DFT results

Within r2SCAN, In3AgGd2 (No. 25) is found to have a total magnetic moment per formula unit of 0.00 μB.

ScCuGe (P-62m) was studied in r2SCAN, where its total magnetic moment per formula unit equals 0.00 μB.

Within r2SCAN, Re2CaO6 (No. 14) is found to have a total spin moment per formula unit of 0.00 μB.

Within r2SCAN, ZrLi8O6 (No. 148) is found to have a total magnetic moment per formula unit of 0.00 μB.

Within LDA, half-Heusler MnNiSb is found to have a total spin moment per formula unit of 4.00 μB.

Within r2SCAN+rVV10, WTa2CTe2 (No. 156) is found to have a total magnetic moment per formula unit of 0.00 μB.

Within r2SCAN, Al4Ni2CoTa (No. 123) (remark: another spin order may be lower) is found to have a net magnetic moment of 1.31 μB/formula unit.

Within r2SCAN+rVV10, Sb3AsTe6 (No. 11) is found to have a total magnetic moment per formula unit of 0.00 μB.

Within r2SCAN, Ru2MgSi (No. 63) is found to have a total magnetic moment of 0.00 μB per formula unit.

Within r2SCAN+rVV10, K2Mg3Te4 (P1) is found to have a magnetic moment per formula unit of 0.00 μB.

PdCaF6 (No. 166) was studied in r2SCAN+rVV10, where its magnetic moment per formula unit equals 0.00 μB.

MoTaBC (No. 63) was studied in r2SCAN, where its total magnetic moment per formula unit equals 0.00 μB.

Within r2SCAN+U, MnNiLi3O5 (No. 12) is found to have a total spin moment of 0.00 μB per formula unit.

AuIBr2Cl2 (No. 2) was studied in rev-vdW-DF2, where its net magnetic moment equals 0.00 μB/formula unit.

Mn3BeTe4 (No. 8) was studied in r2SCAN, where its net magnetic moment equals 0.00 μB/formula unit.

Within r2SCAN, TiAs2O7 (No. 5) is found to have a total magnetic moment of 0.00 μB/formula unit.

Within r2SCAN, hexagonal ZnTe (No. 186) is found to have a net magnetisation of 0.00 μB per formula unit.

Ni4PdPt3 (No. 25) was studied in HSE06 (remark: another spin order may be lower), where its magnetic moment equals 5.56 μB per formula unit.

CuYGe (No. 194) was studied in r2SCAN, where its net magnetic moment equals 0.00 μB per formula unit.

Within r2SCAN, NiBa3S5 (No. 176) is found to have a total spin moment of 0.00 μB per formula unit.

Within r2SCAN, GaLiAs2O7 (No. 5) is found to have a total magnetic moment per formula unit of 0.00 μB.

HfY7B16 (No. 191) was studied in r2SCAN, where its total spin moment equals 0.00 μB per formula unit.

Within PBE, SnCuU (No. 194) is found to have a net magnetic moment of 2.76 μB per formula unit.

PbSnV2H2 (No. 25) was studied in PW91 (remark: another spin order may be lower), where its total magnetic moment equals 2.52 μB per formula unit.

rock-salt MnO (Fm-3m) was studied in rev-vdW-DF2 (remark: in its own antiferromagnetic order), where its magnetic moment equals 0.00 μB/formula unit.

Within HSE06, TaSi4N7 (No. 186) is found to have a magnetic moment of 0.00 μB per formula unit.

CrFeSi2 (No. 4) was studied in RPBE (remark: other calculations of this phase find no net moment), where its net moment equals 1.10 μB/formula unit.

β-CeS2 was studied in r2SCAN, where its net magnetisation equals 1.00 μB per formula unit.

Within r2SCAN, TiSb2 (No. 140) is found to have a net magnetic moment of 0.00 μB/formula unit.

PbRbCl3 (No. 63) was studied in r2SCAN+rVV10, where its magnetic moment equals 0.00 μB per formula unit.

Within r2SCAN+U, WCa2O5 (No. 14) is found to have a magnetic moment per formula unit of 0.00 μB.

Ca2Fe9O13 (C2/m) was studied in r2SCAN, where its magnetic moment equals 0.00 μB/formula unit.